Computed values

Compound	Symmetry	Theory	C_v(50 K) [J/(mol K)]	C_v(100 K) [J/(mol K)]	C_v(200 K) [J/(mol K)]	C_v(298 K) [J/(mol K)]	C_v(600 K) [J/(mol K)]	C_v(1000 K) [J/(mol K)]	observed
La3Ru	Pnma	DFT (r2SCAN)	67.6	89.6	96.8	98.4	99.6	99.6	-
MgBr₂	P3̄m1, #164	r2SCAN+rVV10	27.3	51.3	66.9	71.1	73.8	74.4	heat capacity 73 J/(mol K) (298 K)
TbSF	P4/nmm, #129	DFT (r2SCAN)	13.5	36.6	60.0	67.5	72.9	74.1	-
Ba₂YS₃	C2/m, #12	r2SCAN+rVV10	47.4	97.8	132.6	141.6	147.6	148.8	-
TbMoB₄	Pbam, #55	DFT (r2SCAN)	10.2	31.2	69.6	97.8	132.0	142.8	-
AgAlS₂	Pna2₁, #33	DFT (r2SCAN)	27.6	50.4	76.8	87.6	96.4	98.4	-
CuGaTeSe	Cc, #9	r2SCAN+rVV10	36.4	69.2	90.0	95.2	98.4	99.2	-
Cs₂GeF₆	Fm3̄m, #225	DFT (r2SCAN)	74.7	114.3	165.6	190.8	214.2	220.5	-
Ca₃Cu₂O₅	Immm, #71	DFT (r2SCAN)	23	88	172	206	237	245	-
SrSb	P6̄2m, #189	r2SCAN+rVV10	26.4	41.4	47.6	48.8	49.6	49.8	-
MnCr₂Se₃S	Cm, #8	DFT (r2SCAN)	39.9	101.5	148.4	161.7	171.5	173.6	-
Cr₃B₇O₁₃I	F4̄3c, #219	r2SCAN+U	31	101	228	326	487	552	-
UCoGa₅	P4/mmm, #123	DFT (r2SCAN)	53.9	116.9	156.1	165.9	172.2	173.6	-
Ca₃Cr₂Ti₃O₁₂	Ia3̄d, #230	r2SCAN+U	34	136	292	374	458	484	-
SrTiN₂	P4/nmm, #129	DFT (r2SCAN)	12.8	34.0	62.0	76.8	92.4	97.2	-
Cr3Rh	Pm-3n	DFT (r2SCAN)	18.4	56.4	85.2	92.8	98.0	99.2	-
Ba3Pb2Cl10	R-3m	r2SCAN+rVV10	166	288	348	362	370	374	-
Sr₃Si₂As₄	C2/c, #15	r2SCAN+rVV10	73.8	143.1	192.6	207.9	219.6	223.2	-
Ba₄GaTaO₈	Cmmm, #65	DFT (r2SCAN)	70	157	252	294	333	343	-
AgBiOSe	P4/nmm	DFT (r2SCAN)	43.2	68.0	86.8	93.2	98.0	99.2	-
YZrN₂	R3̄m, #166	DFT (r2SCAN)	8.4	31.2	64.4	80.4	94.4	97.6	-
SrMgCr(PO₄)₂	P1̄, #2	r2SCAN+U	31	91	172	218	285	308	-
Ba₂CuUO₆	I4/m, #87	DFT (r2SCAN)	57	118	184	212	238	245	-
Dy₂CdTe₄	Fd3̄m, #227	r2SCAN+rVV10	95.9	145.6	166.6	170.8	173.6	174.3	-